Sc$_{3}$RhPt$_{2}$Al$_{3}$ [P$\bar{6}$2m, No. 189]
functional: r²SCAN
unit cell volume: 155.9 Å³
number of atoms in the cell: 9
volume per atom: 17.32 Å³